## KSn2 (P63/mmc)
r2SCAN results
ħω_p (r²SCAN): 5.11 eV
electrical resistivity of a square nanowire 8 nm wide at 300 K (r2SCAN): 54.1 μΩ·cm
phonon contribution to the electrical resistivity at 77 K (Ziman formula): 9.47 μΩ·cm
temperature coefficient of the phonon-limited resistivity at 300 K in r2SCAN: 0.34 % per K
τ_Drude (300 K, r2SCAN): 4.5 fs
ρ_max/ρ_min over crystal directions in r2SCAN: 1.17

## rutile hafnium dioxide, N substituting for O (NO), 1 out of 16
PBE results
remark: doubtful
calculated HOMO-LUMO gap: 0.795 eV

## alpha-Zr2N2S, (0001) plane strained biaxially by +2%
PBEsol on HSE06 bands with spin–orbit coupling results
orientation-averaged electron mobility at 300 K: 180.0 cm² V⁻¹ s⁻¹
average electron mobility in the strained plane at 300 K: 212.5 cm² V⁻¹ s⁻¹
300 K electron mobility, perpendicular to the plane of strain: 114.9 cm² V⁻¹ s⁻¹
Tr(μ_h)/3 at T = 300 K: 177.6 cm² V⁻¹ s⁻¹
average μ_h in the strain plane at 300 K: 164.2 cm² V⁻¹ s⁻¹
μ_h (300 K, perpendicular to the strained plane): 204.3 cm² V⁻¹ s⁻¹

## Sm2Ta2O7Cl2 (C2/m)
r2SCAN results
heat of formation: -3.3 eV atom⁻¹

## vanadium (Im-3m)
PBE results
electronic DOS in a window of about ±0.2 eV centered on the Fermi energy: 1.785 states/eV per atom
mean Fermi velocity ⟨v_F⟩: 3.927 10⁵ m/s
Voigt–Reuss–Hill shear modulus: 33.16 GPa
Young's modulus E in the Hill approximation: 93.75 GPa
elastic constant C11: 269.5 GPa
elastic constant C12: 136.9 GPa
experiment: shear modulus = 46.4 GPa, Young's modulus = 130 GPa (293 K), C11 = 232.4 GPa (bcc), C12 = 118.7 GPa (cubic, single crystal, 300 K)

## ordered Ga0.5Al0.5N (R3m), under uniaxial strain of -0.5% in the [1-100] direction
PET-OMAD-S+D3(BJ) (machine-learned potential) results
average volume per atom: 11 Å³ per atom

## ordered Sn0.25Si0.75C (P3m1), (0001) plane strained biaxially by +1.5%
PBEsol results
lattice constant a: 3.243 Å
c-axis length: 10.51 Å
theoretical density: 4.356 g cm⁻³
average nearest-neighbor distance: 1.915 Å
shortest Si–neighbor distance in the first coordination shell: 1.856 Å
distance from silicon to the furthest atom in its first coordination sphere: 1.967 Å

## NaAuO2 (Cmcm)
r2SCAN results
electron effective mass for density of states calculations: 1.66 mₑ
lightest principal electron mass: 0.47 mₑ
heaviest principal electron mass: 3.22 mₑ
energy separation to the next conduction band at the CBM: 0.02 eV
density of states effective mass of holes m_dh: 2.62 mₑ
m_h* along the lightest direction: 1.26 mₑ